Calculated properties

Formula  Symmetry  Case  Functional  Longest distance from Cu to its first shell of neighbours [Å]  Strain normal to the (010) plane [%]
Cu2SnTe3  Imm2  +1% biaxial strain in the (010) plane  r2SCAN  2.597  -0.694